Simulation summary

| crystal | symmetry | experimental value | functional | heat of formation [eV/atom] |
|---|---|---|---|---|
| FeI2 | No. 164 | formation enthalpy -116.4 kJ/mol, or -0.4021 eV/atom (298 K) | vdW-DF3-opt2 | -0.07 |